First-principles data

## ZrSi5N8 (space group I-4)
GFN1-xTB (tight binding) results
unit cell volume: 308.7 Å³
number of formula units Z: 2

## Sc4ZnMgSe8 (space group F-43m)
r²SCAN results
unit cell volume: 1366 Å³
number of formula units Z: 4